Simulation summary

YFe2B2 (space group I4/mmm), double counting: fixed, bands: pbesol, kelvin: 600
functional: PBEsol+DMFT at 600 K with a fixed double counting
magnetic ions' share of the states at the poorer edge of the gap by DMFT, taken as 0 if there is no gap or a wide band sets it: 0.00 %